| crystal | space group | method | remark | result |
|---|---|---|---|---|
| ZrRuF8 | P-1 | r²SCAN+rVV10 | the magnetic order is undecided | magnetic moment 2.0 μB/formula unit |
| rhombohedral In4AlAs5 | R3m, no. 160 | r²SCAN+rVV10 | - | net moment per formula unit 0.00 μB |
| tetragonal Mn4FeIr3 | I4/mmm, no. 139 | r²SCAN-L | another spin order may be lower | net moment per formula unit 15.00 μB |
| triclinic Ba8Sr2In | P-1, no. 2 | r2SCAN | - | net moment 0.00 μB per formula unit |
| eta-trimanganese dinitride | I4/mmm, no. 139 | optB86b-vdW | - | magnetic moment 0.00 μB/formula unit |
| monoclinic AgIrS2 | P2_1/m, no. 11 | r²SCANh | - | magnetic moment per formula unit 0.00 μB |
| trigonal CdGe5Te6 | P3m1, no. 156 | r²SCAN+rVV10 | - | total magnetic moment 0.00 μB/formula unit |
| rhombohedral MnPd2F6 | R3, no. 146 | HSE06 | - | total magnetic moment 5.00 μB/formula unit |